DFT results

With r2SCAN+D4, we obtain for Al2Cd2Te5 (space group P-3m1) a volume of 32.4 Å³/atom.
With r²SCAN, we obtain for Mg3Pt2Ga (space group Fd-3m) a volume of 17.3 Å³/atom.